First-principles data

[r2SCAN+rVV10] amorphous Te67Ge33 (remark: a learned potential made the glass; this method failed its lab check; its conductivities tend to be low): thermal conductivity (Allen-Feldman, 100 K) = 0.131 W/mK, thermal conductivity (Allen-Feldman, 150 K) = 0.136 W/mK, thermal conductivity (Allen-Feldman, 200 K) = 0.138 W/mK, thermal conductivity (Allen-Feldman, 250 K) = 0.139 W/mK, thermal conductivity (Allen-Feldman, 400 K) = 0.140 W/mK, thermal conductivity (Allen-Feldman, 500 K) = 0.140 W/mK
[r2SCAN+rVV10] amorphous MgO-doped SiO2 (20 mol% MgO) (remark: a learned potential made the glass; this method failed its lab check; its conductivities tend to be low): thermal conductivity (Allen-Feldman, 100 K) = 0.464 W/mK, thermal conductivity (Allen-Feldman, 150 K) = 0.652 W/mK, thermal conductivity (Allen-Feldman, 200 K) = 0.781 W/mK, thermal conductivity (Allen-Feldman, 250 K) = 0.874 W/mK, thermal conductivity (Allen-Feldman, 400 K) = 1.04 W/mK, thermal conductivity (Allen-Feldman, 500 K) = 1.09 W/mK
[r2SCAN+rVV10] amorphous HfO2-Y2O3-ZrO2-MgO (molar ratio 65.2:8.7:17.4:8.7) (remark: a learned potential made the glass; this method failed its lab check; its conductivities tend to be low): thermal conductivity (Allen-Feldman, 600 K) = 1.02 W/mK
[r2SCAN+rVV10] amorphous Ta2O5-Ga2O3-HfO2 (molar ratio 50.9:27.7:21.4) (remark: a learned potential made the glass; this method failed its lab check; its conductivities tend to be low): thermal conductivity (Allen-Feldman, 100 K) = 0.357 W/mK, thermal conductivity (Allen-Feldman, 150 K) = 0.479 W/mK, thermal conductivity (Allen-Feldman, 200 K) = 0.568 W/mK, thermal conductivity (Allen-Feldman, 250 K) = 0.635 W/mK, thermal conductivity (Allen-Feldman, 400 K) = 0.750 W/mK, thermal conductivity (Allen-Feldman, 500 K) = 0.788 W/mK
[r2SCAN+rVV10] amorphous SiO2/Al2O3-doped TeO2 (10.4 mol% SiO2 and 3.6 mol% Al2O3) (remark: a learned potential made the glass; this method failed its lab check; its conductivities tend to be low): thermal conductivity (Allen-Feldman, 100 K) = 0.307 W/mK, thermal conductivity (Allen-Feldman, 150 K) = 0.394 W/mK, thermal conductivity (Allen-Feldman, 200 K) = 0.454 W/mK, thermal conductivity (Allen-Feldman, 250 K) = 0.497 W/mK, thermal conductivity (Allen-Feldman, 400 K) = 0.566 W/mK, thermal conductivity (Allen-Feldman, 500 K) = 0.589 W/mK
[r2SCAN+rVV10] amorphous Se82As18 (remark: a learned potential made the glass; this method failed its lab check; its conductivities tend to be low): thermal conductivity (Allen-Feldman, 600 K) = 0.143 W/mK
[r2SCAN+rVV10] amorphous Si0.63N0.18H0.19 (2.310 g/cc) (remark: a learned potential made the glass; this method failed its lab check; its conductivities tend to be low): thermal conductivity (Allen-Feldman, 600 K) = 0.766 W/mK
[r2SCAN+rVV10] amorphous Sb33Ge17S50 (remark: a learned potential made the glass; this method failed its lab check; its conductivities tend to be low): thermal conductivity (Allen-Feldman, 100 K) = 0.141 W/mK, thermal conductivity (Allen-Feldman, 150 K) = 0.153 W/mK, thermal conductivity (Allen-Feldman, 200 K) = 0.159 W/mK, thermal conductivity (Allen-Feldman, 250 K) = 0.163 W/mK, thermal conductivity (Allen-Feldman, 400 K) = 0.167 W/mK, thermal conductivity (Allen-Feldman, 500 K) = 0.168 W/mK
[r2SCAN+rVV10] amorphous SnO2-Ga2O3-ZnO (molar ratio 74:10.5:15.5) (remark: a learned potential made the glass; this method failed its lab check; its conductivities tend to be low): thermal conductivity (Allen-Feldman, 600 K) = 0.967 W/mK
[r2SCAN+rVV10] amorphous Si78H22 at 2.140 g/cm³ (remark: a learned potential made the glass; this method failed its lab check; its conductivities tend to be low): thermal conductivity (Allen-Feldman, 100 K) = 0.365 W/mK, thermal conductivity (Allen-Feldman, 150 K) = 0.470 W/mK, thermal conductivity (Allen-Feldman, 200 K) = 0.533 W/mK, thermal conductivity (Allen-Feldman, 250 K) = 0.571 W/mK, thermal conductivity (Allen-Feldman, 400 K) = 0.623 W/mK, thermal conductivity (Allen-Feldman, 500 K) = 0.637 W/mK
[r2SCAN+rVV10] amorphous Si76Sr24 oxide (remark: a learned potential made the glass; this method failed its lab check; its conductivities tend to be low): thermal conductivity (Allen-Feldman, 600 K) = 0.876 W/mK
[r2SCAN+rVV10] amorphous In64Ga36 oxide (remark: a learned potential made the glass; this method failed its lab check; its conductivities tend to be low): thermal conductivity (Allen-Feldman, 600 K) = 0.910 W/mK
[r2SCAN+rVV10] amorphous S50Te35Ge15 (remark: a learned potential made the glass; this method failed its lab check; its conductivities tend to be low): thermal conductivity (Allen-Feldman, 100 K) = 0.126 W/mK, thermal conductivity (Allen-Feldman, 150 K) = 0.134 W/mK, thermal conductivity (Allen-Feldman, 200 K) = 0.138 W/mK, thermal conductivity (Allen-Feldman, 250 K) = 0.140 W/mK, thermal conductivity (Allen-Feldman, 400 K) = 0.143 W/mK, thermal conductivity (Allen-Feldman, 500 K) = 0.143 W/mK
[r2SCAN+rVV10] amorphous Si0.59Al0.41O0.57N0.82 (remark: a learned potential made the glass; this method failed its lab check; its conductivities tend to be low): thermal conductivity (Allen-Feldman, 600 K) = 1.66 W/mK
[r2SCAN+rVV10] amorphous TiO2-HfO2 (45 mol% HfO2, balance TiO2) (remark: a learned potential made the glass; this method failed its lab check; its conductivities tend to be low): thermal conductivity (Allen-Feldman, 600 K) = 1.14 W/mK
[r2SCAN+rVV10] amorphous Si54B23Ca18Al5 oxide (remark: a learned potential made the glass; this method failed its lab check; its conductivities tend to be low): thermal conductivity (Allen-Feldman, 600 K) = 0.916 W/mK